MgCN2 [P63/mmc], N vacancy, in the growth that favours it most; r²SCAN with HSE06 band edges; formation energy with Fermi level in mid gap 1.44 eV
ordered CdTe0.75Se0.25 [P-43m], N substitutional on Se (N_Se), under the most favorable growth conditions for the defect; r²SCAN+rVV10 with HSE06 band edges; formation energy with Fermi level in mid gap 2.84 eV
Ba2BiInSe5 [Cmc21], In vacancy, in the growth that favours it most; r²SCAN+rVV10 with HSE06 band edges (remark: further charges may be stable); formation energy with Fermi level in mid gap 1.25 eV
ilmenite-type SnMgO3 [R-3], Mn substitutional on Sn (Mn_Sn), under the most favorable growth conditions for the defect; r²SCAN with HSE06 band edges; formation energy with Fermi level in mid gap 0.42 eV
Pb2B2O5 [P1], C substitutional on O (C_O), 1a site (0.9, 0.43, 0.41), most favorable growth conditions for the defect; r²SCAN with HSE06 band edges (remark: further charges may be stable); formation energy with Fermi level in mid gap 3.45 eV
orthorhombic ZnAs, Si substitutional on As (Si_As), under the most favorable growth conditions for the defect; r²SCAN with HSE06 band edges; formation energy with Fermi level in mid gap 0.98 eV
ordered Sc2Se0.5S2.5 [C2/m], Se self-interstitial (Se_i), under the most favorable growth conditions for the defect; r²SCAN with HSE06 band edges (remark: further charges may be stable); formation energy with Fermi level in mid gap 1.36 eV
chalcopyrite AlAgTe2, vacancy on the Ag sublattice (V_Ag), under the most favorable growth conditions for the defect; r²SCAN+rVV10 with HSE06 band edges; formation energy with Fermi level in mid gap -0.31 eV
LaSbS2Br2 [P2_1/c], F substitutional on S (F_S), crystallographic site 4e at (0.16, 0.07, 0.81), synthesis conditions most favoring the defect; r²SCAN+rVV10 with HSE06 band edges; formation energy with Fermi level in mid gap 1.18 eV
HgAg2GeS4 [I-42m], Cr substitutional on Ge (Cr_Ge), under the most favorable growth conditions for the defect; r²SCAN with HSE06 band edges; formation energy with Fermi level in mid gap 1.08 eV
Cu2Sr4O7 [P2_1/c], La substitutional on Sr (La_Sr), Wyckoff 4e, x = 0.29, y = 0.22, z = 0.21, equilibrated with the competing phases the compound would decompose into; r²SCAN with HSE06 band edges (remark: further charges may be stable); formation energy with Fermi level in mid gap -0.32 eV
Mg6Se5S [C2/m], vacancy on the S sublattice (V_S), under the most favorable growth conditions for the defect; r²SCAN with HSE06 band edges (remark: further charges may be stable); formation energy with Fermi level in mid gap -0.04 eV
Sr2Sn [Pnma], Li on Sr's site, site 4c at 0.15 0.25 0.57, in the growth that favours it most; r²SCAN with HSE06 band edges; formation energy with Fermi level in mid gap 0.38 eV
Ti3Zn2O8 [P4_332], antisite Zn on the Ti sublattice (Zn_Ti), under the most favorable growth conditions for the defect; r²SCAN with HSE06 band edges; formation energy with Fermi level in mid gap 1.85 eV
ordered Ba0.25Sr0.75O [Cmmm], antisite Ba on the Sr sublattice (Ba_Sr), 4f site at (0.25, 0.25, 0.5), at the chemical potential limit giving the lowest defect formation energy; r²SCAN with HSE06 band edges; formation energy with Fermi level in mid gap 0.17 eV
Ag2CdSiTe2Se2 [C2], Se vacancy, in the growth that favours it most; r²SCAN+rVV10 with HSE06 band edges; formation energy with Fermi level in mid gap 1.16 eV
Ag2GaAlO4 [P-3m1], F on O's site, site 2d at 1/3 2/3 0.08, in equilibrium with the phases into which the crystal would decompose; r²SCAN with HSE06 band edges; formation energy with Fermi level in mid gap 1.06 eV
MgAg2SiSe3S [Cm], antisite Se on the S sublattice (Se_S), under the most favorable growth conditions for the defect; r²SCAN with HSE06 band edges (remark: Its formation energy is below zero at every Fermi level, so either the crystal takes up this defect in bulk, or a competing phase that would limit it isn't listed); formation energy with Fermi level in mid gap -0.13 eV
Ta2Ca4O9 [P2_1/c], vacancy on the Ta sublattice (V_Ta), crystallographic site 4e at (0.17, 0.51, 0.34), synthesis conditions most favoring the defect; r²SCAN with HSE06 band edges; formation energy with Fermi level in mid gap 4.22 eV
InYO3 [P6_3cm], vacancy on the O sublattice (V_O), Wyckoff 6c, x = 0.31, y = 0, z = 0.1, in the chemical potential limit that most favors the defect; r²SCAN with HSE06 band edges (remark: further charges may be stable); formation energy with Fermi level in mid gap -0.35 eV
CdPdF6 [R-3], interstitial F, in the growth that favours it most; r²SCAN with HSE06 band edges; formation energy with Fermi level in mid gap 1.94 eV
TiMgCu2S4 [I-42m], antisite Cu on the Mg sublattice (Cu_Mg), under the most favorable growth conditions for the defect; r²SCAN with HSE06 band edges (remark: further charges may be stable); formation energy with Fermi level in mid gap -0.17 eV
GaAl2N3 [Cc], N on Ga's site, in the growth that favours it most; r²SCAN with HSE06 band edges; formation energy with Fermi level in mid gap 9.33 eV
Ba(OH)I [Pnma], Sm on Ba's site, in the growth that favours it most; r²SCAN+rVV10 with HSE06 band edges; formation energy with Fermi level in mid gap 1.39 eV
ordered Mg0.5Zn0.5Se [P3m1], F substitutional on Se (F_Se), Wyckoff position 1b at (1/3, 2/3, 0.13), growth conditions that minimize the defect formation energy; r²SCAN+rVV10 with HSE06 band edges; formation energy with Fermi level in mid gap 0.88 eV
Y3ScO6 [R-3], interstitial O, in the growth that favours it most; r²SCAN with HSE06 band edges; formation energy with Fermi level in mid gap 0.63 eV
PtMgSr3O6 [R-3c], vacancy on the Pt sublattice (V_Pt), under the most favorable growth conditions for the defect; r²SCAN with HSE06 band edges; formation energy with Fermi level in mid gap 2.21 eV
MgCu2SiSeS3 [Cm], vacancy on the Cu sublattice (V_Cu), under the most favorable growth conditions for the defect; r²SCAN with HSE06 band edges; formation energy with Fermi level in mid gap 0.10 eV
MgGeTe2 [R-3m], F substitutional on Te (F_Te), under the most favorable growth conditions for the defect; r²SCAN+rVV10 with HSE06 band edges; formation energy with Fermi level in mid gap 1.44 eV
PrLiO2 [P2_1/c], antisite Pr on the Li sublattice (Pr_Li), under the most favorable growth conditions for the defect; r²SCAN with HSE06 band edges (remark: further charges may be stable); formation energy with Fermi level in mid gap 0.04 eV
CuAlGeS4 [I-4], Sb on Ge's site, in the growth that favours it most; r²SCAN with HSE06 band edges; formation energy with Fermi level in mid gap 1.31 eV
columbite-type V2MgO6 [Pbcn], Mg self-interstitial (Mg_i), under the most favorable growth conditions for the defect; r²SCAN with HSE06 band edges (remark: further charges may be stable); formation energy with Fermi level in mid gap 1.18 eV